Computed values

At the r2SCAN+rVV10 level, SrHf(BO3)2 (P-31c) shows a conventional cell volume of 241.0 Å³ and a number of formula units Z of 2.
According to HSE06+D3(BJ), ZrTaSe2Te2 (P-3m1) has a conventional cell volume (6 atoms) of 142.7 Å³.
At the GGA-PBE level, Na3Fe3PdO8 (R-3m, #166) (remark: not the ground state; doubtful: the cells may be in different spin or electronic states, so their differences needn't come from the stated change) shows a conventional cell volume (hexagonal axes, 45 atoms) of 531.1 Å³.
At the GGA-PBEsol level, MgHgGe2P4 (I-4, #82) shows a conventional cell volume of 351.7 Å³ and a number of formula units Z of 2.
At the r²SCAN level, NdTc6Si2 (I4/mmm, #139) shows a conventional cell volume of 289.6 Å³, a number of formula units Z of 2 and a volume per atom of 16.09 Å³.
According to r2SCAN+rVV10, K2SiTeO6 (R3) has a conventional cell volume (hexagonal axes, Z = 3) of 400.2 Å³.
According to SCAN+rVV10, Mg2TiRh4In (P4/mmm, #123) has a conventional cell volume of 117.6 Å³ and a number of formula units Z of 1.
According to r²SCAN, ordered In0.25Ga0.75N (I-42m, #121) has a conventional cell volume of 197.2 Å³, a number of atoms in the cell of 16 and a volume per atom of 12.32 Å³.